Simulation summary

Calculations on cubic Zn<sub>16</sub>S<sub>15</sub> (space group I-43m) with r2SCAN, harmonic, at constant volume yield a r²SCAN-calculated harmonic lattice heat capacity C<sub>v</sub> at 298 K of 698 J/(mol K).
Calculations on hexagonal holmium digallide (HoGa2) (space group P6/mmm) with r2SCAN, harmonic, at constant volume yield a r²SCAN-calculated harmonic lattice heat capacity C<sub>v</sub> at 298 K of 71.4 J/(mol K).
Calculations on tetragonal MnAuHg (space group I4mm) with r2SCAN, harmonic, at constant volume yield a r²SCAN-calculated harmonic lattice heat capacity C<sub>v</sub> at 298 K of 73.2 J/(mol K).
With r2SCAN, harmonic, at constant volume, we obtain for ε1-Cu3Ge (space group Pmmn) a r²SCAN-calculated harmonic lattice heat capacity C<sub>v</sub> at 298 K of 95.2 J/(mol K).
Calculations on tetragonal LiBeVO<sub>4</sub> (space group I-4) with r2SCAN, harmonic, at constant volume yield a r²SCAN-calculated harmonic lattice heat capacity C<sub>v</sub> at 298 K of 115.5 J/(mol K).
Calculations on Be2B2O5 (space group Cm) with r2SCAN, harmonic, at constant volume yield a r²SCAN-calculated harmonic lattice heat capacity C<sub>v</sub> at 298 K of 104.4 J/(mol K).
With r2SCAN, harmonic, at constant volume, we obtain for Sr2C12HF (space group P-6m2) (element: Sr) a r²SCAN-calculated harmonic lattice heat capacity C<sub>v</sub> at 298 K of 189 J/(mol K).
Calculations on rhombohedral K<sub>2</sub>Na<sub>2</sub>ZnP<sub>2</sub> (space group R-3m) with r2SCAN, harmonic, at constant volume yield a r²SCAN-calculated harmonic lattice heat capacity C<sub>v</sub> at 298 K of 165.2 J/(mol K).
Calculations on orthorhombic Pd<sub>2</sub>Te (space group Pnma) with r2SCAN+rVV10, harmonic, at constant volume yield a r²SCAN-calculated harmonic lattice heat capacity C<sub>v</sub> at 298 K of 72.6 J/(mol K).
With r2SCAN, harmonic, at constant volume, we obtain for rhombohedral MgHgO<sub>2</sub> (space group R-3m) a r²SCAN-calculated harmonic lattice heat capacity C<sub>v</sub> at 298 K of 79.6 J/(mol K).
With r2SCAN, harmonic, at constant volume, we obtain for orthorhombic Mo<sub>5</sub>B<sub>6</sub> (space group Cmmm) a r²SCAN-calculated harmonic lattice heat capacity C<sub>v</sub> at 298 K of 197 J/(mol K).
With r2SCAN, harmonic, at constant volume, we obtain for cubic Y<sub>4</sub>Rh<sub>7</sub>Ge<sub>6</sub> (space group Im-3m) a r²SCAN-calculated harmonic lattice heat capacity C<sub>v</sub> at 298 K of 401 J/(mol K).
With r2SCAN, harmonic, at constant volume, we obtain for orthorhombic LiB<sub>6</sub>C (space group Immm) a r²SCAN-calculated harmonic lattice heat capacity C<sub>v</sub> at 298 K of 89.6 J/(mol K).
Calculations on orthorhombic BeAl<sub>2</sub>SiN<sub>4</sub> (space group Pmn2<sub>1</sub>) with r2SCAN, harmonic, at constant volume yield a r²SCAN-calculated harmonic lattice heat capacity C<sub>v</sub> at 298 K of 111.2 J/(mol K).
Calculations on orthorhombic ScGaN<sub>2</sub> (space group Pna2<sub>1</sub>) with r2SCAN, harmonic, at constant volume yield a r²SCAN-calculated harmonic lattice heat capacity C<sub>v</sub> at 298 K of 72.8 J/(mol K).
With r2SCAN, harmonic, at constant volume, we obtain for SrZnO2 (space group Pnma) a r²SCAN-calculated harmonic lattice heat capacity C<sub>v</sub> at 298 K of 84.8 J/(mol K).